First-principles data

We ran r2SCAN+U on Sr3Mn2GaO9 (#164) and found that its net magnetic moment is 7.00 μB per formula unit.

When Mg3P2Te (#182) is calculated with r2SCANh, the net magnetic moment is 0.00 μB per formula unit.

When K2LiScAs2 (#72) is calculated with HSEsol, the net magnetic moment is 0.00 μB per formula unit.

We ran DFT-r2SCAN on Mg3Mn3Se2Te4 (#156) (remark: another spin order may be lower) and found that its net magnetic moment is 15.0 μB per formula unit.

We ran MS0 on Mn2Si3Ge (#38) (remark: another spin order may be lower) and found that its net magnetic moment is 1.96 μB per formula unit.

When V3Fe (#225) is calculated with DFT-r2SCAN, the net magnetic moment is 0.70 μB per formula unit.

When CdCr2Te3 (I-4m2) is calculated with r2SCAN+rVV10, the net magnetic moment is 8.00 μB per formula unit.

When AuTlAs (#14) is calculated with r2SCAN+rVV10, the net magnetic moment is 0.00 μB per formula unit.

We ran DFT-r2SCAN on AuInBi (#216) and found that its net magnetic moment is 0.00 μB per formula unit.

We ran r2SCAN+U+rVV10 on WF3 (#204) and found that its net magnetic moment is 0.00 μB per formula unit.

When NiC2N2S2 (C2/m) is calculated with BEEF-vdW (remark: other calculations of this phase find no net moment), the net magnetic moment is 2.00 μB per formula unit.

When Li2CuCoO4 (#74) is calculated with r2SCAN+U, the net magnetic moment is 0.00 μB per formula unit.